NbO<sub>6</sub>TlW (space group No. 46) by HSE06 → theoretical least direct gap 4.46 eV, density 6.82 g/cm³, energy above competing phases -17 meV/atom
HfSe<sub>2</sub>Te<sub>2</sub>Ti (space group No. 10), sheet, 1 monolayer by PBE+D3(BJ) → cleavage energy 0.52 J/m2
Se<sub>3</sub>SnTl<sub>4</sub> (space group No. 140) by r²SCAN+rVV10 → width of the hyperbolic range of photon energy 0.00 eV, chroma C* 4, lightness L* 76, redness a* 0.00, yellowness b* -4, share of sunlight that a flat surface absorbs 52 %
HfTiSi2 (space group Pmc21) by RPBE → density of states within about 0.2 eV of the Fermi level 0.265 states/eV per atom
rock-salt BaTe (space group Fm-3m), -1% biaxial strain in the (001) plane by HSEsol → theoretical band gap 2.14 eV
MgNaSb (space group No. 129) by r²SCAN+rVV10 with independent particles and r²SCAN+rVV10's gap, where absorption reaches 1 per μm (remark: by direct transitions alone, 0.51 eV above the indirect gap) → photon energy at which absorption reaches 1 per μm 1.97 eV
NbWSi4 (space group P4/mmm) by PBE → volume 14.2 Å³/atom
CNNaO (space group No. 160), biaxial ε<sub>∥</sub> = +2%, (11-20) plane by AM05 → energy relative to the unstrained cell 1.664 meV/atom, mean in-plane stress, positive in tension 1.113 GPa
HfNbGe2 (space group P4/mmm) by PBEsol → resistivity times mean free path, ρλ (mean over directions) 12.88 10⁻¹⁶ Ω m², resistivity times mean free path, ρλ (in the basal plane) 14.07 10⁻¹⁶ Ω m², resistivity times mean free path, ρλ (along c) 11.03 10⁻¹⁶ Ω m², Poisson's ratio (Hill average) 0.326, longitudinal speed of sound in a polycrystal 4.740 km/s, transverse speed of sound in a polycrystal 2.407 km/s
CuO<sub>4</sub>Y<sub>2</sub> (space group No. 139), double counting: following, kelvin: 600 by PBEsol+DMFT at 600 K → magnetic ions' share of the states at the poorer edge of the gap by DMFT, taken as 0 if there is no gap or a wide band sets it 0.0 %
Sn3SbP4 (space group Pm-3m) by r²SCAN → formation energy 0.04 eV/atom
HgO<sub>2</sub>Sr (space group No. 166) by r²SCAN, quasi-harmonic to first order → mean linear thermal expansion at 300 K by r2SCAN 8.0 10⁻⁶/K, mean linear thermal expansion from 300 to 1000 K by r2SCAN 9.0 10⁻⁶/K, mean Grüneisen parameter at 300 K by r2SCAN 0.76, thermal pressure coefficient at 300 K by r2SCAN 1.32 MPa/K